Calculated properties

- AuCuO in #63: PBEsol lowest optical phonon at the zone centre (negative if imaginary) 33.52 cm⁻¹
- Ga₂MoO₄(SeO₃)₂ in #62: r2SCAN rms displacement along one axis at 0 K (Ga) 0.038 Å, rms displacement along one axis at 0 K (Mo) 0.037 Å, rms displacement along one axis at 0 K (Se) 0.037 Å, rms displacement along one axis at 0 K (O) 0.059 Å
- claudetite II (As2O3) in P21/c, electrons: HSE06 + spin-orbit coupling Seebeck coefficient at 600 K (doping 1e+18 per cm³) -672 μV/K, Seebeck coefficient at 600 K (doping 1e+19 per cm³) -474 μV/K, Seebeck coefficient at 600 K (doping 1e+20 per cm³) -282 μV/K, Seebeck coefficient at 600 K (doping 1e+21 per cm³) -120 μV/K
- Ba₂SbO₂Se₂ in #139: r2SCAN electrons per atom (filled shells, O 2p) 5.1, band centre from the Fermi level (filled shells, O 2p) -3.62 eV, electrons per atom (filled shells, Se 4p) 5.0, band centre from the Fermi level (filled shells, Se 4p) -2.04 eV
- RuAl₂ in #225: MACE-MPA-0 (machine-learned potential) bulk modulus 124 GPa
- VPdSi in #62: PBEsol net magnetic moment 0.00 μB per atom
- YbNi2P2 in I4/mmm: r2SCAN volume 13.7 Å³ per atom
- CeOsGeH2 in Cmcm: r2SCAN net magnetic moment 0.16 μB per atom
- HgIn₄P₄Se in #160: PET-OMat-S (machine-learned potential) lowest optical phonon at the zone centre (negative if imaginary) 22.01 cm⁻¹
- Ag₈Hg₃RhGe₄Te₈S₈ in #1: r2SCAN shear modulus 14 GPa, Young's modulus 39 GPa
- 2H-NbSe2 in P63/mmc, Cl substituting for Se, 1 in 16: rev-vdW-DF2 (remark: doubtful: the cells may differ in a second way, such as a distortion that only some of them made, so their differences needn't come from the stated change) density of states within about 0.4 eV of the Fermi level 0.635 states/eV per atom
- K₂PbSSe in #11, (010) slab, t_film = 10.8 Å: PBEsol surface electron affinity 2.49 eV
- SnB₂TiO₆ in #148, zirconium-on-titanium substitution (Zr(Ti)), 1/4 substitution: HSE06 (remark: doubtful: the cells may differ in a second way, such as a distortion that only some of them made, so their differences needn't come from the stated change) calculated widest gap near the Fermi level 3.584 eV, calculated gap between filled and empty levels 3.584 eV
- Ba₃Pd₂Ag in #167: r2SCAN colour CIELAB (L*) 68, colour CIELAB (a*) 1, colour CIELAB (b*) 6, colour CIELAB (C*) 6
- WMo₃Se₈ in #187: r2SCAN+rVV10 shear modulus 35.6 GPa, Young's modulus 86.5 GPa, Poisson ratio 0.22, density 7.39 g/cm³, hydrostatic bulk modulus 38.6 GPa, universal anisotropy index 4.1
- Ti₄V₅MnFe₁₄Si₈ in #216, double counting: fixed, bands: r2scan, kelvin: 600: r2SCAN+DMFT at 600 K with a fixed double counting (remark: with mostly assumed scattering) paramagnet's power factor at 600 K by DMFT 6.2 μW/(cm K²), paramagnet's electronic thermal conductivity at 600 K by DMFT 3.1 W/(m K)
- Cd₄SeS₃ in #31: r2SCAN+rVV10 mean Bader charge (Cd) 0.91 e, mean Bader charge (Se) -0.83 e, mean Bader charge (S) -0.94 e
- ScAsO₃ in #15, 300 K: r2SCAN lattice thermal conductivity within one 100 nm grain (a) 3.9 W/(m K), lattice thermal conductivity within one 100 nm grain (b) 2.7 W/(m K), lattice thermal conductivity within one 100 nm grain (c) 4.2 W/(m K)
- Cu₃Si₂ in #166: PET-OMAD-S (machine-learned potential) formation energy 0.02 eV per atom
- Ba₂MgB₆O₁₂ in #148, nitrogen-on-oxygen substitution (N(O)), Wyckoff position 18f (0.05, 0.22, 0.41): HSE06 transition level above valence band (+1/0) 0.46 eV, transition level below conduction band (+1/0) 6.73 eV, transition level above valence band (0/-1) 2.48 eV, transition level below conduction band (0/-1) 4.72 eV
- Sn₃S₂Se in #71: PET-MAD-S 1.6 (machine-learned potential) lowest optical phonon at the zone centre (negative if imaginary) -108.0 cm⁻¹
- rutile-type rhodium dioxide: r2SCAN vibrational free energy (50 K) 81 meV/atom, vibrational free energy (100 K) 80 meV/atom, vibrational free energy (200 K) 74 meV/atom, vibrational free energy (298 K) 63 meV/atom, vibrational free energy (600 K) -7 meV/atom, vibrational free energy (1000 K) -152 meV/atom
- C₁₆H₁₄N₄O in #4: HSE06 calculated least direct gap 4.97 eV, calculated band gap with spin-orbit coupling 4.95 eV
- BiAs₃ in #166: r2SCAN+rVV10 nearest neighbours (As–As) 2.49 Å, nearest neighbours (Bi–As) 2.83 Å